formula & symmetry & functional & result \\
\hline
rhombohedral MgCu2Zn2O5 & No. 160 & GGA-PBE & unit cell volume (hexagonal axes) 362.5 Å³; number of atoms in the cell 30 \\
perovskite SmGaO3 & - & GGA-PBE & unit cell volume (20 atoms) 235.0 Å³ \\